Computed values

optB88-vdW predicts that LuGeTe in P4/nmm has a unit cell volume of 148.9 Å³, a number of formula units Z of 2 and a volume per atom of 24.81 Å³. rev-vdW-DF2 gives mercury selenide in Cmcm a unit cell volume of 201.0 Å³ and a number of formula units Z of 4. PET-MAD-S 1.6 (machine-learned potential) gives PbSi2Ge3 in C222 a unit-cell volume of 586.8 Å³ and a number of formula units Z of 4. r2SCAN+D4 gives NdMoBO6 in P21/c a cell volume V (Z = 4) of 444.6 Å³.